Simulation summary

We ran r2SCAN+rVV10 with HSE06 band edges on Sn(Ba) in Ba13Sn8Si6As22 [I-42m] (16j position, fractional coordinates 0.13, 0.37, 0.58, at the defect's most favourable allowed chemical potentials) (remark: further charges may be stable) and found that its formation energy with the Fermi level at midgap is 0.62 eV.
We ran r2SCAN with the coupling to phonons on rock-salt InP [Fm-3m] and found that its linear specific heat coefficient γ_el (r2SCAN, incl. any SOC correction) is 5.54 mJ/(mol K²).
We ran HSE06 on Mo(Zr) (next to 12 Cr, 3 Ta and 1 Zr) in Zr3TaCr8 [Cm] (site fraction 1/9) (remark: doubtful: it includes the strain energy of another functional's geometry) and found that its energy of substitution is 0.44 eV.
When the HgZn2S3(010) surface [Fdd2] (d_slab = 17.6 Å) is calculated with HSE06, the CBM depth below vacuum is 4.13 eV.
When La2Ir4AuAs3 [P-4m2] is calculated with r²SCAN, the real part of the relative permittivity at 633 nm is 9.0 and the imaginary relative permittivity (2nk) at 633 nm is 18.
We ran r2SCAN+U, scaled to measurement on CdHCl3 [P2_1/m] and found that its r2SCAN+U-derived photon energy of Mn(II) emission is 1.79 eV.
When Ti7Ge [Pnma] is calculated with r²SCAN (remark: the magnetic order is undecided), the maximum magnetic moment on an individual atom is 0.31 μ_B, the μ_0M is 0.06 T, the abs(P(E_F)) is 5 % and the lowest energy among non-FM spin configurations, referenced to FM is 0.0 meV per magnetic atom.
We ran PET-MAD-S 1.6 (machine-learned potential) on Rb2CdPb [Cmcm] and found that its volume is 43.8 Å³/atom.
We ran r²SCAN on Li3NpSb2Se6 [C2/m] and found that its per-atom electron population of the occupied Np(6d) states is 1.9, its per-atom electron population of the occupied Np(5f) states is 4.2, its centroid of the occupied Np 5f PDOS (E_VBM = 0) is -0.34 eV, its per-atom electron population of the occupied Sb(5s) states is 2.0, its centroid of the occupied Sb 5s PDOS (E_VBM = 0) is -8.38 eV and its per-atom electron population of the occupied Sb(5p) states is 2.3.
We ran r²SCAN on LiGaSiO4 [Pna2_1] and found that its ΔE_hull is 25 meV atom⁻¹, its cohesion energy is 5.49 eV atom⁻¹ and its theoretical density is 3.37 g/cm3.
When ScCr2S4 [Imma] is calculated with HSE06, the theoretical E_g (one spin channel) is 2.30 eV.
When Ge2CSn3Si2 [Cm] is calculated with PET-MAD-S 1.6 (machine-learned potential), the formation enthalpy is 0.28 eV atom⁻¹.
When TaN(10-11) [P-6m2] on a BaO2(001) [I4/mmm] substrate is calculated with r2SCAN+rVV10 with HSE06 band edges (remark: this method failed a lab check: a barrier's change between two metals on one substrate), the φ_Bn is 2.25 eV and the φ_Bp is 1.61 eV.
We ran PBEsol on Cd4Hf3SnO12 [P-1] (uniaxial [001] strain of -3%) and found that its median optical transition energy E_med is 7.513 eV, its strain energy per atom is 9.393 meV atom⁻¹ and its axial stress under uniaxial loading (tensile positive) is -8.065 GPa.
We ran r²SCAN on MgBeS2 [I-42d] (at T = 600 K) and found that its frequency ω at which the normalized cumulative κ_L of 100 nm grains reaches 50% is 108 cm^-1 and its frequency ω at which the normalized cumulative κ_L of 100 nm grains reaches 90% is 261 cm^-1.
We ran r²SCAN on the (10-12) surface of Mn2V3O8 [P63mc] and found that its surface energy is 0.92 J/m^2.